Ti2VO4 (C2/m), temperature: 300
functional: Boltzmann equation in r2SCAN+U
mean fractional phonon linewidth ⟨Γ/ω⟩ at T = 300 K from r²SCAN+U: 0.9 %
coherence fraction κC/κL at 300 K (r2SCAN+U, BTE): 1.21 %

ScIn(BO3)2 (R-3), Va_In center, in the growth that favours it most
functional: r2SCAN with HSE06 band edges
remark: further charges may be stable
midgap formation energy: 2.90 eV

OsCl2F2 (Cmmm)
functional: r2SCAN+rVV10
formation energy relative to the convex hull: 0.0 meV/atom
cohesive energy (E_coh): 3.91 eV atom⁻¹
mass density: 5.70 g/cm³
energy of formation including the spin-orbit interaction: -1.318 eV atom⁻¹

LiLuAg (P-62m)
functional: PBEsol
K0: 56 GPa

CsGaH4 (Pnma)
functional: r2SCAN
formation energy relative to the convex hull: 0.0 meV/atom
cohesive energy (E_coh): 2.42 eV atom⁻¹
mass density: 2.96 g/cm³

CaPdAuSn (F-43m)
functional: r2SCAN
optical reflectivity R at 450 nm: 47 %
optical reflectivity R at 550 nm: 74 %
optical reflectivity R at 633 nm: 79 %
optical reflectivity R at 650 nm: 80 %

Lu2GeO5 (C2/c), at 300 K
functional: r2SCAN
lattice thermal conductivity κL: 2.5 W m-1 K-1
lattice thermal conductivity without isotope scattering: 2.6 W m-1 K-1
lattice contribution to the thermal conductivity with 100 nm grains: 2.0 W m-1 K-1
thermal diffusivity of the lattice: 1.1 mm²/s
isochoric heat capacity Cv: 2.36 MJ/(m³ K)
heat-capacity-weighted mean anharmonic linewidth relative to frequency (%): 2.3

Sc4ZnC2Bi (P-6m2)
functional: r2SCAN
3d-projected electron count per Sc site in the occupied bands: 1.8
3d-projected electron count per Zn site in the occupied bands: 10
centre of gravity of the occupied Zn 3d states with respect to the Fermi energy: -7.25 eV
2p-projected electron count per C site in the occupied bands: 3.5
centre of gravity of the occupied C 2p states with respect to the Fermi energy: -2.36 eV
6s-projected electron count per Bi site in the occupied bands: 1.8

MgGeO3 ilmenite
functional: r2SCAN+D3(BJ)
wavenumber of the lowest-lying optical phonon at the Brillouin zone centre (negative if imaginary): 207.0 cm-1
ε∞ (isotropic average): 3.369
orientationally averaged refractive index in the long-wavelength limit: 1.835
birefringence Δn (ne − no): -0.080
experiment: MgGeO3 (phase not stated): refractive index 1.741 (at 589 nm, least principal value)

Sr2CoF6 (P21/c)
functional: r2SCAN+U
C11: 39.2 GPa
C12: 38.6 GPa
C13: 28.9 GPa
C22: 102 GPa
C23: 49.0 GPa
C33: 82.0 GPa

PmRhTeO6 (P-31c)
functional: r2SCAN
electron effective mass mn* (density of states): 11 m₀
conduction band effective density of states Nc at 300 K: 8.8e+20 cm^-3
energy separation between the two lowest conduction bands: 0.00 eV
effective mass (holes): 7.4 m₀
effective hole mass for density of states calculations: 16 m₀
VB effective density of states at 300 K: 1.6e+21 cm^-3

Al2Te5 (C2/m), self-trapped electron
functional: r2SCAN+rVV10
remark: no self-trapped carrier was found
stabilisation energy of the self-trapped state: 0.00 eV

Y3Pt2Ga9 (Immm)
functional: r2SCAN+rVV10
mass density: 8.44 g/cm³
energy relative to competing phases: 8 meV/atom
cohesive energy (E_coh): 4.53 eV atom⁻¹
density of states at the Fermi level: 0.28 per eV per atom

Ni18GaO38 (R-3)
functional: r2SCAN
mass density: 4.94 g/cm³
cohesive energy (E_coh): 4.31 eV atom⁻¹
density of states at the Fermi level: 0.30 per eV per atom

NaCaLaBr6 (P3), -2.25% biaxial strain in the (11-20) plane, other dimensions held
functional: PBEsol
wavenumber of the lowest-lying optical phonon at the Brillouin zone centre (negative if imaginary): 43.92 cm-1
ε∞ (isotropic average): 4.414
orientationally averaged refractive index in the long-wavelength limit: 2.101

KLiVF6 (C2)
functional: r2SCAN+U
net magnetization: 0.089 T

Li2CuSbS4 (I-42m)
functional: r2SCAN
conduction-band effective mass parallel to the ab plane: 0.44 m₀
me*[001]: 0.76 m₀

La5PdAu2 (Pbam)
functional: r2SCAN
La 5d partial density of states at the Fermi level per eV per La atom: 1.22
La 4f partial density of states at the Fermi level per eV per La atom: 0.14
Pd 4d partial density of states at the Fermi level per eV per Pd atom: 0.11
Au 5d partial density of states at the Fermi level per eV per Au atom: 0.067

DyCuSn (P63/mmc)
functional: r2SCAN + spin-orbit coupling
remark: The undoped crystal's own electrons and holes change the coefficient by 10 μV/K or more up to 10²¹ per cm³ at 300 K, up to 10²¹ at 600 K and up to 10²¹ at 900 K, and the second set's often at heavier doping and lower temperature too. Those values, of which some even have their sign reversed, hang on the overlap, and on giving electrons and holes the same relaxation time. r2SCAN can close a real gap. In the DFT code and without spin-orbit coupling, HSE06 gives these bands no gap
Seebeck coefficient at zero doping and T = 300 K: -3 μV/K
Seebeck coefficient at zero doping and T = 600 K: -7 μV/K
Seebeck coefficient at zero doping and T = 900 K: -11 μV/K

Pu2Ti2O5Te2 (I4/mmm)
functional: r2SCAN+rVV10
m(Pu): 4.31 μ_B
m(Ti): 0.17 μ_B
m(Te): -0.13 μ_B

Tl2PbGeBr6 (P21/c)
functional: r2SCAN+rVV10
electric field gradient Vzz at Tl: -4.18 ×10²¹ V/m²
Tl-site field-gradient asymmetry parameter: 0.29
electric field gradient Vzz at Pb: 2.80 ×10²¹ V/m²
Pb-site field-gradient asymmetry parameter: 0.57
electric field gradient Vzz at Ge: 0.37 ×10²¹ V/m²
Ge-site field-gradient asymmetry parameter: 0.76

Ba3Mg2In7 (R-3m)
functional: r2SCAN
ρλ along the worst axis: 26.6 ×10⁻¹⁶ Ω m²

Li2Ca3Br8 (Cmce)
functional: r2SCAN
r2SCAN band gap without spin-orbit coupling: 5.11 eV

Mg3Al2Se6 (R3)
functional: r2SCAN+rVV10 and r2SCAN
vibrational frequency with the highest IR intensity: 330 cm-1
IIR of the strongest band: 934 km/mol
total IR intensity: 3509 km/mol
largest ωLO among the polar modes: 393 cm-1

Ba2GeSi3 (Fmmm)
functional: r2SCAN
mass density: 4.54 g/cm³

orthorhombic Ga2Se3
functional: r2SCAN and r2SCAN+rVV10
static relative permittivity: 10

SrCaNF (R3m), Co_Ca center, in the growth that favours it most
functional: r2SCAN with HSE06 band edges
ΔEf(q = +3) with the Fermi energy at the VBM: -1.06 eV
ΔEf(q = +2) with the Fermi energy at the VBM: -0.65 eV
ΔEf(q = 0) with the Fermi energy at the VBM: 1.74 eV
ΔEf(q = -1) with the Fermi energy at the VBM: 4.02 eV
ΔEf(q = -2) with the Fermi energy at the VBM: 7.18 eV

NaGaSe2 (Ibam), on the lattice of AgGaSe2
functional: r2SCAN+D3(BJ)
nearest-neighbor distance averaged over all atoms: 2.518 Å
average distance from the Na site to its 8 nearest neighbors: 2.989 Å

beta-VO(PO4)
functional: r2SCAN
electric field gradient Vzz at V: 1.54 ×10²¹ V/m²
V-site field-gradient asymmetry parameter: 0.60
absolute value of the nuclear quadrupole coupling constant of vanadium: 1.94 MHz
highest nuclear quadrupole resonance frequency of vanadium: 0.400 MHz
electric field gradient Vzz at P: 1.44 ×10²¹ V/m²
P-site field-gradient asymmetry parameter: 0.63

TlSr2OsO6 (P1)
functional: r2SCAN
Curie temperature: 10 K
T_MFA: 24 K
TCW: 24 K
energy span of the magnon dispersion: 11 meV

wurtzite GaN (P63mc), F on N's site next to interstitial F
functional: HSE06
remark: shallow levels aren't counted
only stable charge state: 1 e

Cd3HgTe4 (R3m), +2.25% uniaxial strain along [1-100], other dimensions held
functional: rSCAN
calculated smallest direct gap: 0.391 eV
experiment: Cd0.75Hg0.25Te (alloy, F-43m): optical gap 1.03 eV (film, electrodeposited, annealed at 300 C, optical absorption)